Calculated properties

PBEsol predicts that UMnSbN (No. 129) (compare: mixture) has an E_g (PBEsol) of 0.00 eV.

PBEsol gives LuZrNS2 (No. 14) (compare: mixture) an E_g (PBEsol) of 1.46 eV.

PBEsol gives Cs2Hf4O9 (No. 12) (compare: mixture) an E_g (PBEsol) of 4.32 eV.

PBEsol predicts that NaVSiO5 (C2/c) (compare: mixture) has an E_g (PBEsol) of 2.04 eV.

PBEsol predicts that anticotunnite Na2S (compare: structure) has an E_g (PBEsol) of 2.16 eV.

PBEsol gives BiZnO2Cl (P4mm) (compare: mixture) an E_g (PBEsol) of 1.76 eV.